Computed values

Formula; Symmetry; System; Functional; Remark; Result; measured
Ni3Rh3S8; R-3m; dilute Ir solute; r2SCAN; it replaces Rh; "solution energy referenced to the solute chemical potential at saturation 0.02 eV; ΔV on adding the solute 0.8 Å³ per solute atom"; -
Cs2 F12 Ga3 K1; R-3m, #166; -; r2SCAN; -; "DOS effective mass md* of the conduction band 0.55 m0; 300 K effective density of conduction-band states NC 1e+19 per cm³; splitting between the lowest and second-lowest conduction bands 3.03 eV; mh* 27 m0; density-of-states mass md* for holes 31 m0; effective density of states in the valence band at 300 K 4.4e+21 per cm³"; -
O1 Sc3 Sn1; P4/mbm, #127; -; Eliashberg theory (on r²SCAN's linear response, with PBEsol's spin-orbit correction); -; "Sommerfeld coefficient γ (r2SCAN, SOC-corrected where applicable) 9.24 mJ/(mol K²); r2SCAN superconducting critical temperature from the anisotropic Eliashberg equations with any spin–orbit coupling (SOC) correction applied 0.1 K; electron-phonon coupling constant λ 0.34; Tc (iso. Eliashberg, r2SCAN, incl. any SOC correction) 0.0 K; λ × mean-squared phonon energy from r2SCAN (SOC correction included, if any) 225 meV²; ω_log (r2SCAN, with any SOC correction) 20.4 meV"; -
dinickel boride (Ni2B); I4/mcm, #140; -; r2SCAN; -; "mass per unit volume 8.32 g/cc; signed distance to the hull of all other phases (positive above) -20 meV/atom; cohesive energy per atom 5.45 eV per atom; density of states at the Fermi level 0.57 per eV per atom"; density 7.9 g/cm³ (CuAl2 type)